Calculated properties

BaCo2O4 [I-4]
functional: r²SCAN+U
largest atomic moment: 2.82 μB
magnetisation: 0.21 T
size of the spin polarisation at Fermi level: 100 %
lead of parallel spins over the best other order: -49 meV per magnetic atom

NiAg2F8 [P-1, No. 2]
functional: r²SCAN+U
largest atomic moment: 1.70 μB
magnetisation: 0.00 T
lead of parallel spins over the best other order: -3.8 meV per magnetic atom